Calculated properties

At the BEEF-vdW level, SnAs<sub>4</sub>Se<sub>7</sub> (space group P-3m1, no. 164) shows a cell volume V of 308.6 Å³ and a number of formula units Z of 1. According to LDA, half-Heusler TiNiGe (space group F-43m, no. 216) has a cell volume V of 171.0 Å³ and a number of formula units Z of 4. According to PET-OMat-S (machine-learned potential), CaZn<sub>2</sub>GaSi (space group I4mm, no. 107) has a cell volume V of 187.3 Å³ and a number of atoms in the cell of 10. According to r2SCAN, Ag<sub>3</sub>PuBr<sub>2</sub>F<sub>6</sub> (space group C2/m, no. 12) has a cell volume V of 474.5 Å³, a number of formula units Z of 2 and a volume per atom of 19.77 Å³. At the PBE level, In<sub>2</sub>GaP<sub>2</sub>As (space group P3m1, no. 156) shows a cell volume V (6 atoms) of 153.1 Å³. At the PBEsol level, Ca<sub>2</sub>AgSn (space group Amm2, no. 38) shows a cell volume V (Z = 2) of 214.2 Å³. At the HSE06 level, Ca<sub>3</sub>Ru<sub>2</sub>Au (space group P4/mmm, no. 123) (remark: doubtful) shows a cell volume V of 136.2 Å³, a number of atoms in the cell of 6 and a volume per atom of 22.70 Å³. According to r2SCAN, Pt7AgSb2 (space group I4/mmm) has a cell volume V (Z = 2) of 357.0 Å³ and a volume per atom of 17.85 Å³. According to r2SCAN, CdO (cadmium monoxide) (space group Fm-3m, no. 225) has a cell volume V of 105.4 Å³ and a number of formula units Z of 4. According to r2SCAN, SiO<sub>2</sub> (silicon(IV) oxide) (space group I4/m, no. 87) has a cell volume V of 1165 Å³ and a number of formula units Z of 20. According to MACE-MPA-0 (machine-learned potential), TaWFe2Co8 (space group P-4m2) has a cell volume V (24 atoms) of 287.8 Å³ and a volume per atom of 11.99 Å³. According to HSE06, LaHfO<sub>2</sub>N (lanthanum hafnium oxynitride) (space group I2<sub>1</sub>2<sub>1</sub>2<sub>1</sub>, no. 24) has a cell volume V (20 atoms) of 277.4 Å³ and a volume per atom of 13.87 Å³.